First-principles data

hexagonal Ti6CoAl2 (P-62m, hexagonal) by DFT-r2SCAN → volume magnetization μ0M 0.005 T, electron spin polarisation at εF 0.0 %
CsTaB2O6 (Pmn21), holes by r2SCAN+SOC → Seebeck coefficient α for a doping density of 1e+18/cm³ at 300 K 736 uV/K, Seebeck coefficient α for a doping density of 1e+19/cm³ at 300 K 538 uV/K, Seebeck coefficient α for a doping density of 1e+20/cm³ at 300 K 341 uV/K, Seebeck coefficient α for a doping density of 1e+21/cm³ at 300 K 150 uV/K
tetragonal CuPd2F6 (P4_2/mnm, tetragonal) by r2SCAN+U → max. atomic-sphere spin moment ms 1.36 μ_B, average spin splitting in the highest 1 eV of occupied states 0.062 eV, average spin splitting in the lowest 1 eV of unoccupied states 0.056 eV, E(best non-AM order) − E(best AM order) 8.0 meV per magnetic atom
orthorhombic SrMgSnSe4 (Fdd2, orthorhombic) by r2SCANh → calculated energy gap 3.02 eV [experimental value: SrMgSnSe4 (orthorhombic): band gap = 1.8 eV]
Ba2Zn6Ge3 (P-62m) by DFT-r2SCAN → single-crystal elastic constant C11 90.2 GPa, single-crystal elastic constant C12 38.6 GPa, single-crystal elastic constant C13 29.4 GPa, single-crystal elastic constant C33 113 GPa, single-crystal elastic constant C44 39.2 GPa
orthorhombic magnesium telluromolybdate (MgMoTeO6) (P2_12_12, orthorhombic), Tm on the Te site (Tm_Te) by DFT-HSE06 (remark: 4f levels left out) → trap level Et − Ev (-/+) 1.37 eV, trap depth Ec − Et (-/+) 2.82 eV
tetragonal ordered Ga0.5Al0.5P (P-4m2, tetragonal), Ga-site vacancy (V_Ga) by DFT-HSE06 (remark: further charges may be stable) → trap level Et − Ev (+/3+) 0.58 eV, trap depth Ec − Et (+/3+) 1.71 eV, trap level Et − Ev (2-/+) 1.18 eV, trap depth Ec − Et (2-/+) 1.11 eV, trap level Et − Ev (3-/2-) 1.63 eV, trap depth Ec − Et (3-/2-) 0.66 eV
B20 PtAl (P213), Bi substituting for Pt, 1 in 16 by DFT-HSE06 → electronic DOS in a window of about ±0.4 eV centered on the Fermi energy 0.193 states/eV per atom